Calculated properties

CaTc2C2 (Fddd) was studied in DFT (r2SCAN), where its cell volume V (40 atoms) equals 548.0 Å³. Al3NiCu2 (P4mm) was studied in PET-OMat-S (machine-learned potential), where its cell volume V equals 77.85 Å³ and its number of formula units Z equals 1. Within DFT (r2SCAN), Co4Ni8Cu (C2/m) is found to have a cell volume V of 277.9 Å³ and a number of formula units Z of 2. Within DFT (r2SCAN), L21 Ni2TaGa is found to have a cell volume V of 207.7 Å³, a number of atoms in the cell of 16 and a volume per atom of 12.98 Å³. Within TM, Ni3Sn-type MoRh3 is found to have a cell volume V of 112.1 Å³, a number of formula units Z of 2 and a volume per atom of 14.01 Å³. NiAs-type FeSb was studied in DFT (r2SCAN), where its cell volume V equals 73.84 Å³ and its number of formula units Z equals 2. Within rVV10, HfZrS3Te (P3m1) is found to have a cell volume V (6 atoms) of 149.2 Å³ and a volume per atom of 24.87 Å³. BaSr2TcO6 (Pc) was studied in DFT (r2SCAN), where its cell volume V equals 302.6 Å³ and its number of atoms in the cell equals 20. Within PBE+D3(BJ), RbIF2 (R-3m) is found to have a cell volume V (hexagonal axes) of 304.4 Å³ and a number of atoms in the cell of 12. La2Hf2O5Se2 (I4/mmm) was studied in DFT (r2SCAN), where its cell volume V (Z = 2) equals 405.8 Å³. Within DFT (r2SCAN), Ba2HfIrO6 (R-3m) is found to have a cell volume V (hexagonal axes) of 1283 Å³ and a number of formula units Z of 9. Within r²SCAN+rVV10, PtSO4 (I222) is found to have a cell volume V (Z = 4) of 319.2 Å³. CrMnCo2 (I4/mmm) was studied in DFT (r2SCAN), where its cell volume V equals 96.16 Å³ and its number of atoms in the cell equals 8. wurtzite AlSb (P63mc) was studied in DFT-PBE, where its cell volume V (Z = 2) equals 121.2 Å³ and its volume per atom equals 30.30 Å³. ordered SrSn0.5Ge1.5 (Pnma) was studied in DFT (r2SCAN), where its cell volume V equals 655.0 Å³ and its number of atoms in the cell equals 24. Within DFT (r2SCAN), CuAu-ordered GaAlN2 (P-4m2) is found to have a cell volume V of 43.56 Å³, a number of formula units Z of 1 and a volume per atom of 10.89 Å³. Within DFT (r2SCAN), Li2CdGe (Fm-3m) is found to have a cell volume V (Z = 4) of 260.0 Å³. SnTe3 (P4/nmm) was studied in DFT-PBEsol, where its cell volume V equals 247.6 Å³ and its number of formula units Z equals 2. Within r²SCAN+U+rVV10, Na2Li3Fe5O10 (R-3m) is found to have a cell volume V (hexagonal axes, 60 atoms) of 577.8 Å³ and a volume per atom of 9.630 Å³. TaMo3 (Fm-3m) was studied in PET-OMat-S (machine-learned potential), where its cell volume V equals 260.8 Å³ and its number of formula units Z equals 4. Within MACE-MPA-0 (machine-learned potential), BiCu (P63/mmc) is found to have a cell volume V of 86.76 Å³ and a number of formula units Z of 2. BaSn2S5 (Pccn) was studied in vdW-DF-cx, where its cell volume V (Z = 4) equals 794.6 Å³. Fr2Zr(PO4)2 (P-3m1) was studied in DFT (r2SCAN), where its cell volume V (13 atoms) equals 250.6 Å³. InAl (Cmmm) was studied in optB86b-vdW, where its cell volume V equals 89.11 Å³ and its number of formula units Z equals 2. Within GFN1-xTB (tight binding), face-centered cubic Pt is found to have a cell volume V of 69.20 Å³, a number of atoms in the cell of 4 and a volume per atom of 17.30 Å³. Ga2Al6N6AsP (Cm) was studied in MACE-MPA-0 (machine-learned potential), where its cell volume V (Z = 2) equals 423.3 Å³ and its volume per atom equals 13.23 Å³. Within DFT-PBEsol, BAl2AsSb2 (Cm) is found to have a cell volume V (Z = 2) of 276.4 Å³. Within DFT (LDA), cubic Hf3N4 is found to have a cell volume V of 287.0 Å³ and a number of formula units Z of 4. rhombohedral LiNbO3 (R3c) was studied in PET-OMAD-S (machine-learned potential), where its cell volume V (hexagonal axes) equals 315.5 Å³ and its number of atoms in the cell equals 30. Cs2InSbBrCl5 (I4mm) was studied in DFT-PBE, where its cell volume V (Z = 2) equals 751.9 Å³. Within PET-OMat-S (machine-learned potential), Sn4HgSe5 (I4/m) is found to have a cell volume V (20 atoms) of 545.0 Å³ and a volume per atom of 27.25 Å³. Within DFT (r2SCAN), low cristobalite (SiO2) is found to have a cell volume V (12 atoms) of 171.8 Å³.